Calculated properties

| crystal | method | remark | static permittivity of the film's bulk crystal along the normal | electronic permittivity of the film's bulk crystal along the normal |
|---|---|---|---|---|
| P-3m1 Mg(OH)2(0001) on Fm-3m Pd(111) | r2SCAN+rVV10 | this method missed its lab check | 4.10 | 2.56 |